Calculated properties

| Formula | Space group | System | Method | Remark | Result |
|---|---|---|---|---|---|
| Sr3Mn2GaO9 | P-3m1 | - | r2SCAN+U | - | formation energy -2.5 eV per atom |
| trigonal discandium carbide (0001) on a rhombohedral germanium telluride (11-20) substrate | - | - | r2SCAN+rVV10 | this method failed a lab check: work of separation | work of separation 2.33 J/m² |
| pyrochlore Cd<sub>2</sub>Os<sub>2</sub>O<sub>7</sub> | - | - | r2SCAN and HSE06 | - | static dielectric constant 23 |
| Pd<sub>2</sub>InGe | No. 11 | - | r2SCAN | - | unscreened plasma energy of free electrons 6.15 eV; least unscreened plasma energy over polarisations 4.94 eV; lowest plasmon 11.70 eV; plasmonic quality −ε1/ε2 at 633 nm 0.56; sunlight absorbed by an opaque piece 33 %; daylight through a 10 nm film 32 % |
| cubic indium phosphide (110) on an orthorhombic silver(III) oxide (010) substrate | - | - | r2SCAN+rVV10 | - | work of separation 5.26 J/m²; shortest distance across 1.51 Å; interface dipole -0.949 eV |
| HfRu<sub>3</sub>Al<sub>2</sub> | No. 123 | - | r2SCAN | - | states at the Fermi level 0.64 per eV per atom |
| MgZrZn | No. 107 | - | r2SCAN | - | magnetic moment 0.2 μB per atom |
| YLuO<sub>3</sub> | No. 62 | (100) plane strained biaxially by +3% | HSE06 | - | calculated smallest direct gap 5.660 eV |
| hexagonal aluminum nitride (10-10) on a rhombohedral sodium nitrate (10-14) substrate | - | - | r2SCAN+rVV10 | - | work of separation 1.12 J/m²; shortest distance across 1.94 Å; interface dipole 1.15 eV |
| TaCl<sub>4</sub> | No. 12 | - | optB88-vdW | - | calculated band gap 1.1 eV |
| CsNaMg2AsP | Imm2 | - | PBEsol | - | longitudinal speed of sound in a polycrystal 3.509 km/s; transverse speed of sound in a polycrystal 1.981 km/s; elastic Debye temperature 217.7 K |
| Pt<sub>2</sub>TiO<sub>6</sub> | No. 60 | temperature: 300, grain: 50 | r2SCAN | - | lattice thermal conductivity along c at 300 K by the Boltzmann equation in r2SCAN 29.96 W/(m K); share of the lattice thermal conductivity in r2SCAN at 300 K that is left in grains of 50 nm 33 % |
| Cu<sub>2</sub>CoF<sub>8</sub> | No. 2 | - | r2SCAN+U+rVV10 | - | energy above hull 84 meV/atom; density 4.36 g/cm³ |
| YMg<sub>4</sub>Cu<sub>2</sub> | No. 136 | - | r2SCAN | - | volume 20 Å³ per atom |
| Cs<sub>3</sub>WO<sub>3</sub>F<sub>3</sub> | No. 146 | - | PET-OMat-S (machine-learned potential) | - | shear modulus (Hill average) 9.81 GPa; Young's modulus (Hill average) 26.30 GPa; elastic constant C11 41.99 GPa; elastic constant C12 24.74 GPa; elastic constant C13 20.50 GPa; elastic constant C33 34.15 GPa |
| ScNb<sub>0.1</sub>Ta<sub>0.9</sub>O<sub>4</sub> | No. 13 | substitutionally disordered alloy | HSE06 | - | calculated band gap with spin-orbit coupling 5.52 eV |
| LaPdPt<sub>3</sub>B | No. 191 | - | r2SCAN | - | shear modulus 68.0 GPa; Young's modulus 181 GPa; Poisson ratio 0.33; density 13.9 g/cm³; hydrostatic bulk modulus 175 GPa; universal anisotropy index 0.38 |
| RbLiCdS<sub>2</sub> | No. 156 | cell parameters taken from CsLiCdS<sub>2</sub> | PBEsol+D3(BJ) | - | calculated smallest direct gap 1.227 eV |
| (11-20) SrNiH<sub>6</sub> surface | No. 166 | thickness t = 11.6 Å | HSEsol+SOC | - | surface ionization energy 6.1 eV |
| Ba<sub>2</sub>Au<sub>3</sub>SnGe<sub>4</sub> | No. 115 | - | r2SCAN | - | plasma frequency 3.43 eV; rms Fermi velocity 5.50 ×10⁵ m/s; resistivity times mean free path 24.6 ×10⁻¹⁶ Ω m²; lowest plasma frequency 1.89 eV; highest plasma frequency 3.98 eV; resistivity times mean free path along best axis 18.8 ×10⁻¹⁶ Ω m² |
| TlNiNpS<sub>3</sub> | No. 11 | - | r2SCAN | - | states at the Fermi level 0.20 per eV per atom |
| (131) Sc<sub>3</sub>SiSe<sub>2</sub> surface | No. 15 | top layer Sc<sub>3</sub>SiSe<sub>2</sub>, then Sc<sub>3</sub>SiSe<sub>2</sub> | r2SCAN | - | surface energy 0.7 J/m² |
| (010) Pd<sub>3</sub>Ag<sub>4</sub> surface | No. 71 | thickness t = 9.9 Å | HSE06 | - | work function 4.6 eV |
| R32 Ni3Se2(10-11) on P63/mmc WSe2(0001) | - | - | r2SCAN+rVV10 | - | shortest distance across 3.19 Å; interface dipole 0.07 eV |